Computed values

* Sb (Cmce, No. 64): r2SCAN+rVV10 unit cell volume (8 atoms) 255.4 Å³, volume per atom 31.92 Å³
* AgMg2GaTe4 (I-42m): r2SCAN+rVV10 unit cell volume (16 atoms) 508.3 Å³, volume per atom 31.77 Å³
* barium tin telluride BaSn₂Te₃ (P3̄m1, No. 164): PBEsol unit cell volume 208.3 Å³, number of formula units Z 1
* intermetallic CaMg₂Pb (P4/mmm, No. 123): PBEsol unit cell volume (Z = 1) 108.5 Å³
* PbZn₅Se₂Te₄ (P3m1, No. 156): PET-OMat-S (machine-learned potential) unit cell volume (Z = 1) 358.2 Å³, volume per atom 29.85 Å³
* cesium strontium zinc bromide Cs₂SrZnBr₆ (I4/m, No. 87): PET-OMat-S+D3(BJ) (machine-learned potential) unit cell volume 698.8 Å³, number of formula units Z 2, volume per atom 34.94 Å³
* intermetallic CaHg₂ (P6/mmm, No. 191): r²SCAN unit cell volume 75.66 Å³, number of atoms in the cell 3, volume per atom 25.22 Å³
* wurtzite GeC (P6₃mc, No. 186): PBEsol unit cell volume (4 atoms) 47.47 Å³, volume per atom 11.87 Å³
* intermetallic Ir₂Cu₃ (P4/nmm, No. 129): r²SCAN unit cell volume 126.4 Å³, number of formula units Z 2
* MgTlO₆Br (P312, No. 149): revTPSS unit cell volume (9 atoms) 106.2 Å³
* PbSi₅N₈ (R3̄m, No. 166): r²SCAN unit cell volume (hexagonal axes) 394.0 Å³, number of atoms in the cell 42
* vanadium gallium silicide V₄GaSi (P4/mmm, No. 123): PBEsol unit cell volume (6 atoms) 78.31 Å³
* radium magnesium fluoride RaMgF₄ (Cmcm, No. 63): r2SCAN+rVV10 unit cell volume 349.7 Å³, number of atoms in the cell 24
* Pb₅GeTe₆ (C2/m, No. 12): GFN1-xTB (tight binding) unit cell volume 688.7 Å³, number of atoms in the cell 24
* intermetallic RuCoCdAl (P4mm, No. 99): PBE unit cell volume (Z = 1) 57.99 Å³
* titanium tungsten vanadium carbide Ti₄WV₃C₄ (R3m, No. 160): r2SCAN+SOC unit cell volume (hexagonal axes, 36 atoms) 436.8 Å³